r2SCAN+rVV10 predicts that the fcc Au(100)/cubic CdSe(100) interface, fit 3 has a shortest distance across of 2.48 Å and an interface dipole of -0.927 eV. r2SCAN+rVV10 gives the bcc Na(110)/perovskite YCrO3(100) interface a shortest distance across of 2.24 Å and an interface dipole of -1.13 eV. r2SCAN+rVV10 gives the hexagonal Ti(10-10)/rhombohedral RbLaSe2(10-14) interface a shortest distance across of 2.51 Å and an interface dipole of 1.49 eV. r2SCAN+rVV10 predicts that the cubic HfW2(100)/orthorhombic Sb2Se3(100) interface has a shortest distance across of 2.48 Å and an interface dipole of -0.83 eV. r2SCAN+rVV10 predicts that the A15 Nb3Te(100)/tetragonal AgAlS2(101) interface has a shortest distance across of 2.46 Å and an interface dipole of -1.05 eV. r2SCAN+rVV10 predicts that the cubic KMgF3(100)/orthorhombic SrBi2Ta2O9(100) interface has a shortest distance across of 2.05 Å. r2SCAN+rVV10 gives P63mc CdSe(11-20) on Ia-3 In2O3(100) a shortest distance across of 2.12 Å. r2SCAN+rVV10 predicts that the fcc Au(111)/cubic Tl2PtCl6(111) interface has a shortest distance across of 2.71 Å and an interface dipole of -0.101 eV.